{"formula": "monoclinic PtSe4Sn", "sg": "C2/m", "xc": "PBE+D3(BJ)", "unit cell volume (Z = 2) [Å³]": 274.7, "volume per atom [Å³]": 22.89}
{"formula": "tetragonal AlBaCu2S4", "sg": "I-42m", "xc": "GGA-PBEsol", "unit cell volume (Z = 2) [Å³]": 327.1}
{"formula": "fct FePt", "xc": "GGA-PBE", "unit cell volume (Z = 1) [Å³]": 27.99, "volume per atom [Å³]": 13.99}
{"formula": "FeCoPd", "sg": "P3m1", "xc": "EAM (force field)", "unit cell volume [Å³]": 38.08, "number of atoms in the cell": 3, "volume per atom [Å³]": 12.69}
{"formula": "monoclinic Mo5N6Nb", "sg": "C2/m", "xc": "PET-OMat-S (machine-learned potential)", "unit cell volume (Z = 2) [Å³]": 245.1, "volume per atom [Å³]": 10.21}
{"formula": "fcc Cu", "xc": "GGA-PBE", "unit cell volume [Å³]": 47.53, "number of atoms in the cell": 4}
{"formula": "full-Heusler Fe2MnSi", "xc": "r²SCAN", "unit cell volume (16 atoms) [Å³]": 172.8, "volume per atom [Å³]": 10.80}
{"formula": "MgCu2HfTe4", "sg": "I-42m", "xc": "r2SCAN+D3(BJ)", "unit cell volume (Z = 2) [Å³]": 469.5, "volume per atom [Å³]": 29.34}
{"formula": "Mn5Al", "sg": "Cmmm", "xc": "r²SCAN", "unit cell volume [Å³]": 176.4, "number of formula units Z": 2, "volume per atom [Å³]": 14.70}
{"formula": "tetragonal Cd4MgSc3", "sg": "I4/mmm", "xc": "r²SCAN", "unit cell volume (Z = 2) [Å³]": 341.3}
{"formula": "triclinic BaCu2O4Sr", "sg": "P-1", "xc": "GGA-PBEsol", "unit cell volume [Å³]": 242.1, "number of formula units Z": 2, "volume per atom [Å³]": 15.13}
{"formula": "Ga7N3As3Sb", "sg": "Imm2", "xc": "PET-MAD-S 1.6 (machine-learned potential)", "unit cell volume (Z = 2) [Å³]": 500.8}
{"formula": "cubic CHf3N3Ti", "sg": "Pm-3m", "xc": "SevenNet-l3i5 (machine-learned potential)", "unit cell volume (8 atoms) [Å³]": 92.12}
{"formula": "monoclinic As4GeSnTe8", "sg": "C2/m", "xc": "rev-vdW-DF2", "unit cell volume (28 atoms) [Å³]": 797.8}
{"formula": "orthorhombic CaCrSb", "sg": "Pnma", "xc": "r2SCAN+rVV10", "unit cell volume [Å³]": 290.5, "number of formula units Z": 4}
{"formula": "Heusler MnRh2Sn", "sg": "Fm-3m", "xc": "PET-OMATPES (a learned potential that was trained on r2SCAN), at its own relaxed structure and not DFT's", "unit cell volume [Å³]": 245.6, "number of formula units Z": 4}
{"formula": "FeReS4", "sg": "P2/m", "xc": "GGA-PBE", "unit cell volume (Z = 1) [Å³]": 90.48}
{"formula": "IrSBr", "sg": "F-43m", "xc": "GGA-PBE", "unit cell volume [Å³]": 1164, "number of formula units Z": 16}
{"formula": "hexagonal AlAs3In2", "sg": "P6_322", "xc": "PET-OMAD-S (machine-learned potential)", "unit cell volume [Å³]": 258.4, "number of formula units Z": 2, "volume per atom [Å³]": 21.53}
{"formula": "hexagonal As4Mo2TaW", "sg": "P-6m2", "xc": "GGA-PBEsol", "unit cell volume (8 atoms) [Å³]": 161.8}
{"formula": "monoclinic CsKO3Ti", "sg": "C2/c", "xc": "r²SCAN", "unit cell volume [Å³]": 432.5, "number of formula units Z": 4}
{"formula": "YZr2Au", "sg": "P4mm", "xc": "MS-PBEl", "unit cell volume (Z = 1) [Å³]": 94.52}
{"formula": "orthorhombic GeRh2Sn3", "sg": "Fmm2", "xc": "PET-OMat-S (machine-learned potential)", "unit cell volume [Å³]": 463.0, "number of atoms in the cell": 24}
{"formula": "monoclinic AuCl2IRb4", "sg": "P2/m", "xc": "r²SCAN", "unit cell volume [Å³]": 328.8, "number of atoms in the cell": 8}
{"formula": "hexagonal Al3GdPt2", "sg": "P6/mmm", "xc": "PBE+U", "unit cell volume (18 atoms) [Å³]": 325.8}
{"formula": "tetragonal CaP2Rh2", "sg": "I4/mmm", "xc": "PET-OMAD-S (machine-learned potential)", "unit cell volume [Å³]": 152.6, "number of atoms in the cell": 10}
{"formula": "monoclinic O8Sn3Zn2", "sg": "C2/m", "xc": "PET-OMat-S (machine-learned potential)", "unit cell volume [Å³]": 336.8, "number of atoms in the cell": 26}
{"formula": "monoclinic BiO6SbSr2", "sg": "C2/m", "xc": "HSE", "unit cell volume [Å³]": 294.1, "number of formula units Z": 2, "volume per atom [Å³]": 14.70}
{"formula": "trigonal AlCuO2", "sg": "P3m1", "xc": "GGA-PBEsol", "unit cell volume (Z = 1) [Å³]": 43.69}
{"formula": "triclinic GeSi7Ti8", "sg": "P-1", "xc": "r²SCAN", "unit cell volume [Å³]": 476.2, "number of formula units Z": 2}
{"formula": "trigonal BaS6Ta2", "sg": "P-31m", "xc": "HSE", "unit cell volume [Å³]": 239.0, "number of formula units Z": 1}
{"formula": "monoclinic In3Pt2Y2", "sg": "C2/m", "xc": "GGA-PBEsol", "unit cell volume [Å³]": 302.1, "number of formula units Z": 2}